Simulation summary

Compound	Space group	System	Functional	Result
InSbTe$_3$	R3m	temperature: 300	Boltzmann equation in the hybrid HSE06+D3	HSE06-BTE average phonon linewidth normalized by frequency at 300 K 4.09 %; wave-like tunneling fraction of κ$_L$ at 300 K from the Boltzmann transport equation with HSE06 13.40 %
potassium strontium chloride (K$_6$SrCl$_8$)	Fm$\bar{3}$m	-	Boltzmann equation in the hybrid HSE06	HSE06-BTE average phonon linewidth normalized by frequency at 300 K 5.63 %